Simulation summary

According to r2SCAN and HSE06, CuMgO2 (space group Cmme) has a static dielectric constant of 11.5.
According to r2SCAN+D3(BJ)-ATM, Mg2TaN3 (space group C2/m) has a static dielectric constant of 53.8.
According to r2SCAN and r2SCAN+rVV10, AgC3N2H6S (space group P-1) has a static dielectric constant of 4.6.
According to PBEsol, Al2Ga2B3N7 (space group Imm2) has a static dielectric constant of 10.4.
At the r2SCAN+U+rVV10 and HSE06 level, MnRb2Br4 (space group I4/mmm) shows a static dielectric constant of 7.9.
According to PBEsol, SbInO3 (space group Cm) (remark: doubtful: it relaxed to a cell whose proportions differ from the given one's by over 8%) has a static dielectric constant of 9.9.
At the r2SCAN level, Sn2OF5 (space group C2/m) shows a static dielectric constant of 13.5.
According to r2SCAN and HSE06, MnMg6Se8 (space group Fm-3m) has a static dielectric constant of 15.4.
According to r2SCAN, Ba2Mg2As2O (space group C2/m) has a static dielectric constant of 21.7.
According to PBEsol, Mg2CaTe3 (space group Immm) has a static dielectric constant of 21.9.
According to r2SCANh, cuspidine-type Ga2La4O9 has a static dielectric constant of 15.5.
At the r2SCAN level, As2ZrO5 (space group Cmc21) shows a static dielectric constant of 10.4.
At the RPBE level, PbO (space group P4/nmm) (remark: it relaxed far from the starting structure) shows a static dielectric constant of 10.7. In experiments on it, the static permittivity is 25.9 (tetragonal).
At the r2SCAN+D3(BJ)-ATM level, ZnBa2O2ClBr (space group I4mm) shows a static dielectric constant of 12.1.
According to PBEsol, YAuTe2 (space group R-3m) (remark: doubtful) has a static dielectric constant of 12.6.
According to PBEsol, kotoite (Mg3B2O6) has a static dielectric constant of 7.5. As measured, Mg3B2O6 (Pnnm) has a static permittivity of 7.2 (ceramic, at 16 GHz).